Ta₄B₂O₁₃ in No. 5 | GGA-PBE | ΔH_f -2.7 eV atom⁻¹
In₄Nb₂O₇ in No. 164 | r²SCAN | ΔH_f -1.9 eV atom⁻¹
Fe₆BeAs in No. 225 | r²SCAN | ΔH_f 0.0 eV atom⁻¹
VRh₂B₂ in No. 144 | r²SCAN | ΔH_f -0.5 eV atom⁻¹
Cu₄InSn in No. 216 | r²SCAN | ΔH_f 0.0 eV atom⁻¹
Ca₃Sc₂Ti₃O₁₂ in No. 230 | r²SCAN | ΔH_f -3.5 eV atom⁻¹
Pr₂Rh₂Cd in No. 127 | r2SCAN+rVV10 | ΔH_f -0.6 eV atom⁻¹
Ti₂TaGe₂ in No. 26 | r²SCAN | ΔH_f -0.6 eV atom⁻¹
LiPdRhF₆ in No. 163 | r²SCAN | ΔH_f -2.0 eV atom⁻¹
LaAu₂ in No. 74 | r2SCAN+rVV10 | ΔH_f -0.9 eV atom⁻¹
Hg3AsS4Cl in P31c | r2SCAN+rVV10 | ΔH_f -0.3 eV atom⁻¹
SnGeRu₂Se₂ in No. 6 | r2SCAN+rVV10 | ΔH_f -0.4 eV atom⁻¹
CaGeF₆ in No. 132 | r²SCAN | ΔH_f -3.3 eV atom⁻¹
CsKSe₃ in No. 36 | r2SCAN+rVV10 | ΔH_f -1.0 eV atom⁻¹
Sb₂Te₂S, ultrathin sheet | LDA | ΔH_f -0.1 eV atom⁻¹
NdSb₂ in No. 64 | r2SCAN+rVV10 | ΔH_f -1.0 eV atom⁻¹